Simulation summary

| Compound | Space group | Method | Remark | Result |
|---|---|---|---|---|
| monoclinic VCsAs₂O₇ | C2, No. 5 | r2SCAN | another spin order may be lower | magnetic moment 2.00 μB/formula unit |
| ye'elimite (Ca₄Al₆O₁₆S) | I4̄3m, No. 217 | r2SCAN | - | net moment per formula unit 0.00 μB |
| monoclinic N₃SO₂F | Cc, No. 9 | r²SCAN+rVV10 | - | total magnetic moment 0.00 μB per formula unit |
| monoclinic BaMo₂O₅ (barium molybdenum oxide) | P2/m, No. 10 | r2SCAN | the magnetic order is undecided | total magnetic moment per formula unit 0.00 μB |
| monoclinic LiTaSe₃ (lithium tantalum selenide) | C2, No. 5 | r²SCAN+rVV10 | - | net moment per formula unit 0.00 μB |
| cubic intermetallic Ca₃Sn | Pm3̄m, No. 221 | r2SCAN | - | magnetic moment 0.00 μB per formula unit |
| hexagonal intermetallic Nb₃VAu₃ | P6̄m2, No. 187 | LDA | not the ground state | net magnetic moment 1.43 μB/formula unit |
| orthorhombic SrLaGa₃O₇ (strontium lanthanum gallium oxide) | Cmm2, No. 35 | r2SCAN | - | total magnetic moment 0.00 μB per formula unit |
| orthorhombic Ni₃IrGe₂ (nickel iridium germanide) | Pmc2₁, No. 26 | r2SCAN | - | net magnetic moment 0.00 μB/formula unit |
| monoclinic Ba₂VO₄ (barium vanadium oxide) | P2₁/c, No. 14 | r2SCAN | the magnetic order is undecided | net magnetic moment 1.00 μB/formula unit |
| monoclinic PSI₃ | P2₁/m, No. 11 | optB86b-vdW | - | total magnetic moment 0.00 μB per formula unit |
| Y2Co15Cu2 | C2/m | r2SCAN | - | total magnetic moment 25.25 μB/formula unit |
| triclinic Cu₂Fe₃SnP₆O₂₄ | P1, No. 1 | r²SCAN+U | - | total magnetic moment per formula unit 2.00 μB |
| MgAl2O4 spinel | Fd-3m | r2SCAN | - | magnetic moment 0.00 μB/formula unit |
| hexagonal intermetallic Y₃CoGa₅ | P6̄2m, No. 189 | r2SCAN | - | magnetic moment 0.00 μB per formula unit |
| tetragonal intermetallic U₂Pt₂In | P4/mbm, No. 127 | LDA | not the ground state | net moment per formula unit 3.13 μB |
| monoclinic ZnMn₃S₂Te₂ | Pm, No. 6 | BLYP+U | - | net magnetic moment 0.00 μB/formula unit |
| LaWB4 | Pbam | r2SCAN | - | total magnetic moment 0.00 μB/formula unit |
| Hg2CuTi-type CoMn₂Ge | - | SCAN | doubtful | total spin moment 3.00 μB/formula unit |
| tetragonal Cs₂MnCl₄ (cesium manganese chloride) | I4/mmm, No. 139 | r2SCAN | not the ground state | magnetic moment 5.00 μB/formula unit |
| monoclinic CuBa₂TeO₆ | C2/m, No. 12 | PBEsol | in its own antiferromagnetic order | net moment 0.00 μB/formula unit |
| monoclinic Zr₂Y₂O₄NI₃ | P2₁/m, No. 11 | r²SCAN+rVV10 | - | magnetic moment 0.00 μB per formula unit |
| VSn2S6 | C2/m | LDA (VWN) | another spin order may be lower | total magnetic moment per formula unit 0.92 μB |
| rhombohedral intermetallic Y₂FeIr₃ | R3̄m, No. 166 | r2SCAN | - | total spin moment per formula unit 0.00 μB |
| ZnMnP2O7 | P21/c | r²SCAN+U | - | magnetic moment per formula unit 0.00 μB |
| tetragonal intermetallic Mg₄MnPd₅ | P4/mmm, No. 123 | LDA | not the ground state | net magnetic moment 4.27 μB per formula unit |
| tetragonal AcNi₂As₂ (actinium nickel arsenide) | I4/mmm, No. 139 | r2SCAN | - | magnetic moment 0.00 μB per formula unit |
| cubic N₂H₈NaAlF₆ | Fm3̄m, No. 225 | r2SCAN | - | net moment m per formula unit 0.00 μ_B |
| cubic intermetallic ZrCuZn₂ | Fm3̄m, No. 225 | r2SCAN | - | magnetic moment per formula unit 0.00 μB |
| orthorhombic MgV₂O₅ (magnesium vanadium oxide) | Cmcm, No. 63 | r²SCAN+U | - | total spin moment 0.00 μB per formula unit |
| L10 FeNi | P4/mmm | WC | - | net moment 3.12 μB/formula unit |
| tetragonal intermetallic Fe₂RuIn₃ | P4/mmm, No. 123 | HSEsol | doubtful: the cell isn't fully relaxed; another spin order may be lower | magnetic moment per formula unit 5.88 μB |